Cr4MnRh15 (P4/mmm) | r2SCAN | formation energy -0.17 eV/atom
Zr3AlC (Cmcm) | r2SCAN | formation energy -0.68 eV/atom